Computed values

Crystal, Symmetry, System, Theory, Directionally averaged tensile surface stress [N/m]
(110) marcasite-type ruthenium diantimonide surface, -, "Sb-terminated, with Sb and 2 Ru beneath", r2SCAN meta-GGA, 1.6
(120) Nb9 O25 V1 surface, I4̄, "O-terminated, with O, O and O beneath", r2SCAN meta-GGA, 0.7
(001) Nb5 S2 surface, I4/mmm, "S-terminated, with Nb beneath", r²SCAN+rVV10, 0.7
(102) Ba1 Fe1 La2 S5 surface, I4/mcm, "La-terminated, with S beneath", r2SCAN meta-GGA, 0.2